Simulation summary

formula & space group & functional & volume of the unit cell [Å³] & number of formula units Z & volume per atom [Å³] \\
\hline
orthorhombic lead hafnium titanium oxide (Pb$_{2}$HfTiO$_{6}$) & Amm2, #38 & MACE-MPA-0 (machine-learned potential) & 279.0 & 2 & 13.95 \\